Calculated properties

Q: What does HSE06 give for the Si 2p3/2 core level of chalcopyrite ZnSiP2?
A: The electron binding energy with the valence band edge Ev taken as zero is 99.70 eV.

Task: estimate the HSE06 result for a film, in (100) orientation, of FePt2Ni (ca. 9 Å thick, outermost iron exchanged for cobalt).
Answer: work function Φ 4.81 eV

Q: What does r²SCAN give for Ni3Cu4Zn in C2/m?
A: The Vzz(Zn) is -3.05 ×10²¹ V/m², the EFG asymmetry (Zn) is 0.01, the size of the Zn NMR quadrupolar coupling CQ is 9.01 MHz and the highest NQR transition frequency for Zn is 2.70 MHz.

Q: What does r²SCAN+rVV10 shifted to the HSE06 gap give for C6H7N3O in C2/c?
A: The refractive index n (λ → ∞) is 1.79, the optical permittivity ε_opt is 3.19, the index of refraction n for 589 nm light is 1.83, the optical anisotropy Δn in the long-wavelength limit is 0.337, the optical anisotropy Δn (589 nm) is 0.384 and the reciprocal dispersive power is 23.

Task: estimate the r²SCAN+D3(BJ)-ATM result for the neutral tin vacancy in CdZnSnSe4 in I-4 (relative to the pure elements, supercell of 35 atoms).
Answer: E_form 4.23 eV

Task: estimate the LDA result for S in P3221 (under biaxial strain of +1.5% in the (11-20) plane) (remark: doubtful: it relaxed to a cell whose proportions differ from the given one's by over 8%).
Answer: effective mass of electrons 0.47 m_e

Q: What does r²SCAN give for LiAlBr4 in I-4?
A: The r²SCAN bandgap excluding SOC is 5.15 eV.

Q: What does HSE06 give for Li6ZnV3O3H6F23 in P3?
A: The theoretical direct gap Eg^dir is 4.97 eV, the theoretical density is 2.13 g/cm³ and the energy above the convex hull of competing phases is 58 meV atom⁻¹.